DFT results

[HSE06+D3] C₆H₄Te₄ (No. 14): volume of the conventional unit cell (Z = 4) = 1063 Å³
[r2SCAN+rVV10] HgZn₆O₇ (No. 4): volume of the conventional unit cell = 343.8 Å³, number of formula units Z = 2, volume per atom = 12.28 Å³